NbMnCo2 (Fm-3m, no. 225)
functional: r²SCAN
magnetic moment per formula unit: 6.0 μB

Ce3CoSn (Pm-3m)
functional: mBEEF
remark: another spin order may be lower
net moment per formula unit: 3.51 μB

NaMn7O12 (Im-3)
functional: r²SCAN
net magnetic moment: 26.0 μB/formula unit

Mn3Fe5Co8 (Pm-3m, no. 221)
functional: r²SCAN
total magnetic moment: 37.08 μB per formula unit